DFT results

GGA-PBE run on ScAlIn2N4 (P2/m) finished: unit cell volume = 92.30 Å³, number of formula units Z = 1, volume per atom = 11.54 Å³